DFT results

Within r2SCAN meta-GGA, Sc6Bi3As2Te (C2/m, No. 12) is found to have a states at the Fermi level per eV per atom of its element (Sc 3d) of 0.45, a states at the Fermi level per eV per atom of its element (Bi 6s) of 0.002, a states at the Fermi level per eV per atom of its element (Bi 6p) of 0.099, a states at the Fermi level per eV per atom of its element (As 4s) of 0.002, a states at the Fermi level per eV per atom of its element (As 4p) of 0.047 and a states at the Fermi level per eV per atom of its element (Te 5s) of 0.003. Within r²SCAN+D3(BJ), a Mg3Pt7(100) slab (C2/m, No. 12) (6.9-Å-thick slab) is found to have a density of states within about 0.2 eV of the Fermi level of 0.733 states/eV per atom. Within r2SCAN meta-GGA, Ta3O8 (Pmma) is found to have a bulk modulus of 190 GPa. Within HSE06 hybrid DFT, interstitial H next to interstitial O in alpha-quartz SiO2 (P3221) (remark: shallow levels aren't counted) is found to have a highest stable charge of 1 e and a lowest stable charge of -1 e.